Calculated properties

Formula & Space group & System & Method & Result \\
\hline
tetragonal vanadium molybdenum germanide (V4MoGe3) & I4/mcm, No. 140 & - & HSE06 hybrid DFT & calculated Eg 0.00 eV \\
CsCeF5 & P21/c & (10-1) surface, ending in F (out of 3 F) over F, half a plane of F, 2 F, F, CsCeF3, Cs2Ce2F2, CsCeF3, F, 2 F and 3 F & r2SCAN meta-GGA & outward relaxation of surface F atoms relative to the slab center 0.47 Å \\
orthorhombic PtSiS & Pca2_1, No. 29 & at T = 600 K & r2SCAN meta-GGA & cubic-to-harmonic force ratio in percent at classical thermal displacements 16; percentage of the inverse lifetime of heat-carrying phonons due to four-phonon collisions 8; percentage contribution of tunneling to thermal conductivity 1 \\
tetragonal radium chromium sulfide (RaCrS2) & P4/nmm, No. 129 & - & r²SCAN+rVV10 & Ra-6d N(EF) per eV per Ra atom 0.010; Cr-3d N(EF) per eV per Cr atom 0.25; S-3p N(EF) per eV per S atom 0.041 \\
tetragonal intermetallic Ta3In & P4/mmm, No. 123 & - & r²SCAN+rVV10 & shear modulus of elasticity 85 GPa; E-modulus 219 GPa \\
rhombohedral iron aluminum fluoride (FeAlF6) & R-3, No. 148 & - & r²SCAN+U & ratio of bulk to shear moduli (K/G) 0.70; vl 5.40 km/s; shear-wave speed cs 3.79 km/s; average speed of sound 4.11 km/s; characteristic Debye temperature Θ 540 K; minimal lattice thermal conductivity (k_min) 1.4 W/(m K) \\
inverse Heusler Fe2CoSi & F-43m & - & r2SCAN meta-GGA & crystallographic density Dx 7.65 g cm⁻³; energy relative to competing phases 13 meV/atom; cohesive energy of the solid 5.00 eV atom⁻¹; total DOS at the Fermi energy 0.56 per eV per atom \\
orthorhombic intermetallic Sr2PdSn6 & Amm2, No. 38 & - & r2SCAN meta-GGA & interband part of Im ε(ω) at a photon energy of 0.5 eV 39; interband part of Im ε(ω) at a photon energy of 0.75 eV 30; interband part of Im ε(ω) at a photon energy of 1 eV 32; interband part of Im ε(ω) at a photon energy of 1.25 eV 23; interband part of Im ε(ω) at a photon energy of 1.5 eV 16; interband part of Im ε(ω) at a photon energy of 2 eV 15 \\
L12 VCo3 & - & - & r2SCAN meta-GGA & one-dimensional r.m.s. amplitude of vibration of vanadium atoms at 0 K 0.042 Å; one-dimensional r.m.s. amplitude of vibration of cobalt atoms at 0 K 0.039 Å \\
rhombohedral vanadium gallium carbide (V5Ga2C3) & R-3m, No. 166 & - & r2SCAN meta-GGA & magnetization M 0.00 μB per atom \\
Y6SnAs2S3 & C2/m & - & r2SCAN meta-GGA & real part of the relative permittivity at 633 nm 4.1; absorptive part ε2 of the complex permittivity for 633 nm light 7.0 \\
Gd2ZnTiO6 & P21/c & 155Gd Mössbauer spectrum & r2SCAN meta-GGA & Gd IS (vs. SmPd3 source) 0.54 mm/s; Gd quadrupole coupling constant -6.47 mm/s; electric field gradient (EFG) Vzz at gadolinium nuclei -14.7 ×10²¹ V/m²; EFG asymmetry (Gd) 0.36 \\